Computed values

tetragonal SrRh₂Ge₂ (I4/mmm) | r²SCAN, with independent particles | optical constant k of the film at 365 nm 2.37 | refractive index n of the film at 365 nm 2.06
monoclinic Ba₃Cu₄As₄ (C2/m) | r²SCAN, with independent particles | optical constant k of the film at 365 nm 2.02 | refractive index n of the film at 365 nm 2.65
orthorhombic ZrBi (Cmcm) | r²SCAN, with independent particles | optical constant k of the film at 365 nm 2.57 | refractive index n of the film at 365 nm 3.18
tetragonal SrRh₂Si₂ (I4/mmm) | r²SCAN, with independent particles | optical constant k of the film at 365 nm 2.51 | refractive index n of the film at 365 nm 2.13
monoclinic Hf₄Ti₂RhIr₅Bi₂Sb₄ (P2₁/m) | r²SCAN, with independent particles | optical constant k of the film at 365 nm 2.72 | refractive index n of the film at 365 nm 3.14
Sc3Sb2Te (Immm) | r²SCAN+rVV10, with independent particles | optical constant k of the film at 365 nm 2.10 | refractive index n of the film at 365 nm 2.80